tetragonal La2Sb [I4/mmm, no. 139]; r2SCAN+rVV10; ratio of absorption cross-section to particle volume for a small sphere suspended in water at wavelengths of 400 to 700 nm 18 μm²/μm³; ratio of absorption cross-section to particle volume for a small sphere suspended in water at wavelengths of 700 to 1350 nm 7.5 μm²/μm³
UNiGa [P-62m]; DFT-r2SCAN; ratio of absorption cross-section to particle volume for a small sphere suspended in water at wavelengths of 400 to 700 nm 12 μm²/μm³; ratio of absorption cross-section to particle volume for a small sphere suspended in water at wavelengths of 700 to 1350 nm 3.5 μm²/μm³
orthorhombic Ru5PtGa6 [Immm, no. 71]; DFT-r2SCAN; ratio of absorption cross-section to particle volume for a small sphere suspended in water at wavelengths of 400 to 700 nm 15 μm²/μm³; ratio of absorption cross-section to particle volume for a small sphere suspended in water at wavelengths of 700 to 1350 nm 11 μm²/μm³
tetragonal BaFeSi3 [I4mm, no. 107]; DFT-r2SCAN; ratio of absorption cross-section to particle volume for a small sphere suspended in water at wavelengths of 400 to 700 nm 14 μm²/μm³; ratio of absorption cross-section to particle volume for a small sphere suspended in water at wavelengths of 700 to 1350 nm 6.5 μm²/μm³
orthorhombic Y2PtAu [Amm2, no. 38]; DFT-r2SCAN; ratio of absorption cross-section to particle volume for a small sphere suspended in water at wavelengths of 400 to 700 nm 24 μm²/μm³; ratio of absorption cross-section to particle volume for a small sphere suspended in water at wavelengths of 700 to 1350 nm 6.1 μm²/μm³
hexagonal La3NiPd2Sn3 [P-62m, no. 189]; DFT-r2SCAN; ratio of absorption cross-section to particle volume for a small sphere suspended in water at wavelengths of 400 to 700 nm 14 μm²/μm³; ratio of absorption cross-section to particle volume for a small sphere suspended in water at wavelengths of 700 to 1350 nm 4.4 μm²/μm³
orthorhombic YRuRh [Imma, no. 74]; DFT-r2SCAN; ratio of absorption cross-section to particle volume for a small sphere suspended in water at wavelengths of 400 to 700 nm 12 μm²/μm³; ratio of absorption cross-section to particle volume for a small sphere suspended in water at wavelengths of 700 to 1350 nm 3.0 μm²/μm³
trigonal BaYPt2Zn2 [P-3m1, no. 164]; DFT-r2SCAN; ratio of absorption cross-section to particle volume for a small sphere suspended in water at wavelengths of 400 to 700 nm 24 μm²/μm³; ratio of absorption cross-section to particle volume for a small sphere suspended in water at wavelengths of 700 to 1350 nm 5.4 μm²/μm³
monoclinic HfZrNiP [P21/m, no. 11]; DFT-r2SCAN; ratio of absorption cross-section to particle volume for a small sphere suspended in water at wavelengths of 400 to 700 nm 14 μm²/μm³; ratio of absorption cross-section to particle volume for a small sphere suspended in water at wavelengths of 700 to 1350 nm 6.6 μm²/μm³
Ti3Ga2Al3 [Pmmm]; DFT-r2SCAN; ratio of absorption cross-section to particle volume for a small sphere suspended in water at wavelengths of 400 to 700 nm 14 μm²/μm³; ratio of absorption cross-section to particle volume for a small sphere suspended in water at wavelengths of 700 to 1350 nm 5.4 μm²/μm³
trigonal HfNbN [P3m1, no. 156]; DFT-r2SCAN; ratio of absorption cross-section to particle volume for a small sphere suspended in water at wavelengths of 400 to 700 nm 13 μm²/μm³; ratio of absorption cross-section to particle volume for a small sphere suspended in water at wavelengths of 700 to 1350 nm 4.5 μm²/μm³
Mn3B2 [P4/mbm]; DFT-r2SCAN; ratio of absorption cross-section to particle volume for a small sphere suspended in water at wavelengths of 400 to 700 nm 15 μm²/μm³; ratio of absorption cross-section to particle volume for a small sphere suspended in water at wavelengths of 700 to 1350 nm 3.7 μm²/μm³
Y2Pt3CuSi4 [P-4m2]; DFT-r2SCAN; ratio of absorption cross-section to particle volume for a small sphere suspended in water at wavelengths of 400 to 700 nm 21 μm²/μm³; ratio of absorption cross-section to particle volume for a small sphere suspended in water at wavelengths of 700 to 1350 nm 6.9 μm²/μm³
ThCu2In [P63/mmc]; DFT-r2SCAN; ratio of absorption cross-section to particle volume for a small sphere suspended in water at wavelengths of 400 to 700 nm 18 μm²/μm³; ratio of absorption cross-section to particle volume for a small sphere suspended in water at wavelengths of 700 to 1350 nm 3.9 μm²/μm³
monoclinic Ag7S2F2 [C2/m, no. 12]; DFT-r2SCAN; ratio of absorption cross-section to particle volume for a small sphere suspended in water at wavelengths of 400 to 700 nm 10 μm²/μm³; ratio of absorption cross-section to particle volume for a small sphere suspended in water at wavelengths of 700 to 1350 nm 8.0 μm²/μm³
orthorhombic Zr3PdN [Cmcm, no. 63]; DFT-r2SCAN; ratio of absorption cross-section to particle volume for a small sphere suspended in water at wavelengths of 400 to 700 nm 20 μm²/μm³; ratio of absorption cross-section to particle volume for a small sphere suspended in water at wavelengths of 700 to 1350 nm 4.9 μm²/μm³